First-principles data

1. MgCdSe$_2$ (space group R$\bar{3}$m): DFT-PBEsol cell volume (hexagonal axes) 256.7 Å³, number of formula units Z 3